At the SevenNet-0 (machine-learned potential) level, TaNb3Mo2 in P-3m1 shows a unit cell volume of 104.2 Å³, a number of formula units Z of 1 and a volume per atom of 17.37 Å³. At the r²SCAN level, Zr2SnSiO8 in Imm2 shows a volume of the unit cell of 273.2 Å³, a number of formula units Z of 2 and a volume per atom of 11.38 Å³. According to PET-OMat-S (machine-learned potential), Mo2CoNi in Pmmm has a volume of the unit cell of 52.04 Å³ and a number of formula units Z of 1. According to HISS, TiCu5 in F-43m has a conventional cell volume of 306.3 Å³ and a number of atoms in the cell of 24. According to r²SCAN, Ca4RhZn in F-43m has a cell volume of 2696 Å³ and a number of atoms in the cell of 96. According to r²SCAN, Y6Bi17HfO36 in P1 has a volume of the unit cell (60 atoms) of 1031 Å³. At the PBEsol+D3 level, CuInSe2 (copper indium selenide) in P-4m2 shows a conventional cell volume of 96.01 Å³, a number of formula units Z of 1 and a volume per atom of 24.00 Å³. At the r²SCAN level, W3MoC2Si2 in P3m1 shows a volume of the conventional unit cell of 102.7 Å³ and a number of formula units Z of 1. According to r²SCAN, SiGe in I-4m2 has a unit cell volume of 257.7 Å³, a number of formula units Z of 6 and a volume per atom of 21.48 Å³. According to r²SCAN, Cs2LiAlF6 in P-3m1 has a cell volume V of 165.1 Å³ and a number of atoms in the cell of 10. According to SevenNet-l3i5 (machine-learned potential), TiCr2Sn6 in C222 has a unit cell volume (Z = 2) of 377.6 Å³ and a volume per atom of 20.98 Å³. According to DFT-LDA, Sc2InN3 in I4/mmm has a unit-cell volume of 135.6 Å³, a number of atoms in the cell of 12 and a volume per atom of 11.30 Å³. At the DFT-LDA level, WNiCuAl in F-43m shows a volume of the unit cell (Z = 4) of 199.7 Å³. According to EAM (force field), PdNi5 in Cmmm has a unit cell volume of 139.6 Å³ and a number of atoms in the cell of 12. At the rVV10 level, B2NP in P-6m2 shows a conventional cell volume of 51.19 Å³, a number of formula units Z of 1 and a volume per atom of 12.80 Å³. According to r²SCAN+D4, BiInTe3 in C2/m has a unit cell volume (20 atoms) of 670.6 Å³. According to HSE, Au5Pd in P4/mmm has a cell volume V (6 atoms) of 102.7 Å³. At the r²SCAN level, CuTaO3 in Pnma shows a unit cell volume (20 atoms) of 224.4 Å³ and a volume per atom of 11.22 Å³. At the GGA-PBEsol level, MgLa2GaN in P4/mmm shows a unit-cell volume of 110.1 Å³ and a number of atoms in the cell of 5. According to r²SCAN, Ba2MgBi2 in Cmc21 has a volume of the unit cell of 809.6 Å³ and a number of atoms in the cell of 20. According to r²SCANh, ordered Ag2Te0.5S2.5 in P-1 has a cell volume (20 atoms) of 507.6 Å³. According to LDA+U, Nd3PbN in Pm-3m has a unit cell volume (Z = 1) of 117.6 Å³. According to GGA-PBEsol, Mg4GeSiO8 in F-43m has a volume of the unit cell of 546.5 Å³ and a number of atoms in the cell of 56. At the GGA-PBEsol level, Heusler ScPd2Sn shows a unit-cell volume of 274.1 Å³ and a number of atoms in the cell of 16. At the r²SCAN+rVV10 level, (COS)(CO2)7 in R3 shows a unit-cell volume (hexagonal axes) of 1062 Å³ and a number of formula units Z of 3. According to PET-MAD-S 1.6 (machine-learned potential), Sc4GaN5 in R3m has a volume of the conventional unit cell (hexagonal axes) of 414.5 Å³, a number of atoms in the cell of 30 and a volume per atom of 13.82 Å³. According to PBE0, chalcopyrite copper gallium selenide in I-42d has a volume of the unit cell (Z = 4) of 353.8 Å³ and a volume per atom of 22.11 Å³. According to PBE+D3(BJ), WIrO4 in P-6m2 has a volume of the conventional unit cell of 71.45 Å³ and a number of formula units Z of 1. At the GGA-PBE level, LaCo4Si12 in Im-3 shows a unit cell volume of 532.8 Å³ and a number of formula units Z of 2. According to MACE-MPA-0 (machine-learned potential), ordered Cd0.2Zn0.8Te in I-4m2 has a unit-cell volume of 622.8 Å³, a number of atoms in the cell of 20 and a volume per atom of 31.14 Å³. At the MACE-MPA-0 (machine-learned potential) level, HfCoSi in I4/mmm shows a cell volume (12 atoms) of 177.5 Å³. According to GGA-PBE, La5Sn3 in P63/mcm has a conventional cell volume (Z = 2) of 551.7 Å³.